Computed values

According to HSE06, Si2Se3S (I212121) has a theoretical energy band gap of 2.29 eV.